{"formula": "Ca2Ge (dicalcium germanide)", "sg": "Pnma", "case": "temperature: 600 K", "xc": "DFT (r2SCAN)", "frequency below which phonons contribute 50% of κ_L [1/cm]": 53, "frequency below which phonons contribute 90% of κ_L [1/cm]": 148}
{"formula": "ordered Sr0.75Ca0.25Se", "sg": "Cmmm", "case": "temperature: 300 K", "xc": "r²SCAN+rVV10", "frequency below which phonons contribute 50% of κ_L [1/cm]": 62, "frequency below which phonons contribute 90% of κ_L [1/cm]": 116}
{"formula": "VNaF4", "sg": "P21/c", "case": "temperature: 300 K", "xc": "r²SCAN+U", "frequency below which phonons contribute 50% of κ_L [1/cm]": 59, "frequency below which phonons contribute 90% of κ_L [1/cm]": 384}
{"formula": "Al4Zr2C5", "sg": "R-3m", "case": "temperature: 300 K", "xc": "DFT (r2SCAN)", "frequency below which phonons contribute 50% of κ_L [1/cm]": 157, "frequency below which phonons contribute 90% of κ_L [1/cm]": 342}
{"formula": "SnGeMoO6", "sg": "P42nm", "case": "at 600 K", "xc": "DFT (r2SCAN)", "frequency below which phonons contribute 50% of κ_L [1/cm]": 92, "frequency below which phonons contribute 90% of κ_L [1/cm]": 247}
{"formula": "RhF3 (rhodium trifluoride)", "sg": "R-3c", "case": "temperature: 300 K", "xc": "DFT (r2SCAN)", "frequency below which phonons contribute 50% of κ_L [1/cm]": 82, "frequency below which phonons contribute 90% of κ_L [1/cm]": 160}
{"formula": "CaSrSb", "sg": "I4/mmm", "case": "temperature: 600 K", "xc": "r²SCAN+rVV10", "frequency below which phonons contribute 50% of κ_L [1/cm]": 60, "frequency below which phonons contribute 90% of κ_L [1/cm]": 165}
{"formula": "SnZnO2", "sg": "C2/m", "case": "temperature: 300 K", "xc": "DFT (r2SCAN)", "frequency below which phonons contribute 50% of κ_L [1/cm]": 54, "frequency below which phonons contribute 90% of κ_L [1/cm]": 150}